Simulation summary

At the MACE-MPA-0 (machine-learned potential) level, tetragonal Zn4PbS3Te2 (#139) shows a unit cell volume of 459.9 Å³ and a number of atoms in the cell of 20. At the DFT (r2SCAN) level, BaFe2H6 (P6/mmm) shows a unit cell volume (9 atoms) of 92.88 Å³. According to DFT (r2SCAN), Ta3Mo12Co (Pm-3m) has a unit cell volume of 252.8 Å³ and a number of atoms in the cell of 16. At the SevenNet-l3i5 (machine-learned potential) level, tetragonal Pt3Co2Si10 (#139) shows a unit cell volume (Z = 2) of 437.8 Å³. At the MACE-MPA-0 (machine-learned potential) level, triclinic Pb3SnGe4Si4 (#1) shows a unit cell volume of 322.5 Å³ and a number of atoms in the cell of 12. At the r2SCAN+D3(BJ) level, n-decane (C10H22) shows a unit cell volume of 233.9 Å³, a number of atoms in the cell of 32 and a volume per atom of 7.310 Å³. At the revTPSS level, trigonal AlGa2N2As (#156) shows a unit cell volume of 173.1 Å³ and a number of atoms in the cell of 12. At the r2SCAN+rVV10 level, tetragonal NdSiTe (#129) shows a unit cell volume (Z = 2) of 158.6 Å³ and a volume per atom of 26.44 Å³. At the MACE-MPA-0 (machine-learned potential) level, tetragonal Al4Li3Sr2Si (#115) shows a unit cell volume (10 atoms) of 216.5 Å³ and a volume per atom of 21.65 Å³. According to DFT (PBEsol), PbCO3 (R32) has a unit cell volume (hexagonal axes) of 220.6 Å³ and a number of atoms in the cell of 15. According to DFT (PBE), monoclinic WHfO4 (#7) has a unit cell volume (12 atoms) of 133.7 Å³. According to DFT (PBE), tetragonal Al4CuRu (#123) has a unit cell volume of 101.0 Å³, a number of formula units Z of 1 and a volume per atom of 16.84 Å³.